Computed values

Within DFT-r2SCAN, NiMgLa₂O₆ [R-3] is found to have a volume of the conventional unit cell (hexagonal axes) of 342.0 Å³ and a number of atoms in the cell of 30.
Within revPBE, CdTm₂S₄ thiospinel is found to have a volume of the conventional unit cell (56 atoms) of 1432 Å³.
1H-AlCaSi was studied in DFT-PBE, where its volume of the conventional unit cell (Z = 1) equals 67.36 Å³.
Pb₂Pd₃Te [Cmcm] was studied in DFT-r2SCAN, where its volume of the conventional unit cell (24 atoms) equals 526.6 Å³.
GaPt₃Pd [Cmcm] was studied in DFT-r2SCAN, where its volume of the conventional unit cell equals 298.6 Å³ and its number of atoms in the cell equals 20.
SnTiSi₂O₈ [P3] was studied in rigid-ion Morse (force field), where its volume of the conventional unit cell equals 234.1 Å³, its number of atoms in the cell equals 12 and its volume per atom equals 19.51 Å³.
Within DFT-PBEsol, Ga₄CdO₇ [C2/c] is found to have a volume of the conventional unit cell (48 atoms) of 638.5 Å³.
Within DFT-r2SCAN, PbSc₃O [Pm-3m] is found to have a volume of the conventional unit cell of 88.85 Å³, a number of atoms in the cell of 5 and a volume per atom of 17.77 Å³.
Within MACE-MPA-0 (machine-learned potential), Ga₂AgZr [P4/mmm] is found to have a volume of the conventional unit cell (4 atoms) of 72.01 Å³ and a volume per atom of 18.00 Å³.
CuRbSe [P-6m2] was studied in SevenNet-l3i5 (machine-learned potential), where its volume of the conventional unit cell (Z = 1) equals 81.47 Å³.
Al₂Hf₄CN [P-3m1] was studied in DFT-PBEsol, where its volume of the conventional unit cell (Z = 1) equals 126.6 Å³ and its volume per atom equals 15.82 Å³.
V4AgAuS8 [Cm] was studied in PET-MAD-S 1.6 (machine-learned potential), where its volume of the conventional unit cell equals 538.5 Å³ and its number of formula units Z equals 2.
Within DFT-r2SCAN, Ru₃V [P6₃/mmc] is found to have a volume of the conventional unit cell (Z = 2) of 107.5 Å³.
Zn2Mn3O8 [P63mc] was studied in r2SCAN+U, where its volume of the conventional unit cell (Z = 2) equals 264.9 Å³ and its volume per atom equals 10.19 Å³.
Within optB88-vdW, rock-salt AgF is found to have a volume of the conventional unit cell of 124.3 Å³ and a number of atoms in the cell of 8.
ZnTiO3 [C2/m] was studied in MACE-MPA-0+D3(BJ) (machine-learned potential), where its volume of the conventional unit cell equals 228.3 Å³ and its number of atoms in the cell equals 20.
Within r2SCAN+rVV10, ZnRhLiGe [F-43m] is found to have a volume of the conventional unit cell (16 atoms) of 212.3 Å³.
Within r2SCAN+rVV10, LuCsO₂ [R-3m] is found to have a volume of the conventional unit cell (hexagonal axes) of 208.9 Å³ and a number of atoms in the cell of 12.
Within DFT-HSE06, Rb₄ZnCdSiSn [Cm] is found to have a volume of the conventional unit cell of 625.0 Å³ and a number of atoms in the cell of 16.
Within SevenNet-0 (machine-learned potential), MoVNb₂ [Fm-3m] is found to have a volume of the conventional unit cell (16 atoms) of 263.9 Å³.
Hf₈YCaC₃N₇ [P2/m] was studied in DFT-r2SCAN, where its volume of the conventional unit cell (Z = 1) equals 247.0 Å³.
Within DFT-PBEsol, LuAlO₃ [P3m1] is found to have a volume of the conventional unit cell (5 atoms) of 57.04 Å³.
Within SG4, ScFrSe₂ [P6₃/mmc] is found to have a volume of the conventional unit cell (Z = 2) of 229.3 Å³.
Within DFT-r2SCAN, CdHgMg₂Se₄ [P3] is found to have a volume of the conventional unit cell of 665.5 Å³ and a number of atoms in the cell of 24.
Within DFT-PBE, LaCsP₄O₁₂ [P2₁] is found to have a volume of the conventional unit cell (36 atoms) of 612.4 Å³ and a volume per atom of 17.01 Å³.
Within DFT-r2SCAN, Ru₄Ti₃Sc [Pmmm] is found to have a volume of the conventional unit cell (8 atoms) of 118.8 Å³.
Al₄Pt₅PdSr₂ [Cmmm] was studied in DFT (LDA), where its volume of the conventional unit cell equals 420.7 Å³ and its number of formula units Z equals 2.
Cr3SnN [R-3m] was studied in DFT-PBE, where its volume of the conventional unit cell (hexagonal axes, 15 atoms) equals 186.0 Å³.
1T-PdSe₂ [P-3m1] was studied in rVV10, where its volume of the conventional unit cell equals 63.11 Å³ and its number of formula units Z equals 1.
SnBaSc₂O₆ [R3] was studied in DFT-PBEsol, where its volume of the conventional unit cell (hexagonal axes) equals 396.5 Å³ and its number of formula units Z equals 3.
AlHg₂CuTe₄ [I-42m] was studied in DFT-HSE06, where its volume of the conventional unit cell (Z = 2) equals 500.7 Å³.
Within PBE+D3(BJ), hexagonal ZnTe [P6₃mc] is found to have a volume of the conventional unit cell of 114.1 Å³ and a number of atoms in the cell of 4.